Task: estimate the r2SCAN-L result for MgPtF6 (space group Fm-3m).
Answer: volume dependence of ¹⁹F nuclear shielding, Δσ/(ΔV/V) 0.06 ppm per % and Ω_max(¹⁹F) 195 ppm